Calculated properties

Formula & Space group & Functional & Result \\
\hline
Pt$_5$TiP & #123 & PBEsol+DMFT & electronic specific-heat coefficient γ 11.081 mJ/(mol K²) \\
KBaGaIrO6 & F-43m & a learned potential, harmonic, at constant volume, without any electrons' part, on a structure that the potential relaxed and DFT didn't & harmonic phonon heat capacity at 298 K calculated with a machine-learned potential 202 J/(mol K) \\
Pd$_2$W & #71 & r2SCAN & minimum optical phonon frequency ω$_{min}$ at the Γ point (imaginary modes negative) 116.0 cm-1; orientation-averaged linear thermal expansion coefficient α$_L$(300 K) 9.274 ppm/°C; Grüneisen parameter at room temperature 2.711; C$_p$(300 K) 74.07 J/(mol K); absolute entropy at 298.15 K 104.94 J/(mol K) \\
Y2IrSn2 & C2/m & r2SCAN & hull distance 0.0 meV/atom; crystal binding energy relative to isolated atoms 5.27 eV per atom; N(E$_F$) 0.44 per eV per atom; band value of the electronic specific heat coefficient 5.15 mJ/(mol K²); crystal density 8.37 g/cc; formation enthalpy with spin-orbit coupling -0.890 eV per atom \\